Computed values

At the r²SCAN+rVV10 level, NdBiAl2O6 [Imm2] shows a formation energy of -3.00 eV per atom.
At the r2SCAN level, Sr2AgAl7 [P-4m2] shows a formation energy of -0.27 eV per atom.
At the r²SCAN+D3(BJ) level, LaGaSe2 [P21] (remark: doubtful: it includes the strain energy of another functional's geometry) shows a formation energy of -1.57 eV per atom.
Experimentally, SiSe2 (phase not stated) has a formation enthalpy of -177.6 kJ/mol (single crystal, 298.15 K, fluorine combustion calorimetry). According to r²SCAN+rVV10, silicon(IV) selenide [P-3m1] has a formation energy of -0.40 eV per atom.
According to r2SCAN, Ag3SiF7 [Cm] (remark: doubtful: it includes the strain energy of another functional's geometry) has a formation energy of -2.19 eV per atom.
According to r²SCAN+U, Cu11Ta6O26 [P-1] has a formation energy of -1.86 eV per atom.
According to r2SCAN, Na5CoO2Te [P4/mmm] has a formation energy of -1.23 eV per atom.
At the r2SCAN level, YCuSnSe3 [P2_1/m] shows a formation energy of -1.09 eV per atom.
According to HSE06, KIF [I4/mmm] has a formation energy of -1.85 eV per atom.
According to r2SCAN, Y2Al2Ge2C [I4/mmm] has a formation energy of -0.61 eV per atom.
According to r2SCAN, Al3Sn2F17 [Cm] has a formation energy of -3.26 eV per atom.
At the r²SCAN+U level, Cu3MnRh4O9 [P-6m2] shows a formation energy of -1.03 eV per atom.
At the r²SCAN+rVV10 level, antimony(V) fluoride [C2/c] shows a formation energy of -2.43 eV per atom.
According to r²SCAN+rVV10, thorium monoantimonide [Pm-3m] has a formation energy of -0.95 eV per atom.
According to r2SCAN, MoRh6Ga [P4/mmm] has a formation energy of -0.33 eV per atom.
According to r2SCAN, La3Y2Sc [Cmmm] has a formation energy of 0.08 eV per atom.
At the r2SCAN level, ZrNb2CN2 [I4/mmm] shows a formation energy of -1.15 eV per atom.
According to LDA, full-Heusler Fe2VSn has a formation energy of -0.04 eV per atom.
According to PBEsol, Y2ScInN4 [Pmmm] has a formation energy of -1.37 eV per atom.
According to r2SCAN, V2Pd9Sb [P4/mmm] has a formation energy of -0.30 eV per atom.
According to r2SCAN, Ag3ClF3 [P-1] has a formation energy of -1.07 eV per atom.
At the r²SCAN+rVV10 level, Cs2CuVSe4 [Fddd] shows a formation energy of -1.10 eV per atom.
According to rev-vdW-DF2, Ti2Sn3S4Se6 [P3m1] has a formation energy of -0.71 eV per atom.
At the r2SCAN level, YRhP [P2_13] shows a formation energy of -1.39 eV per atom.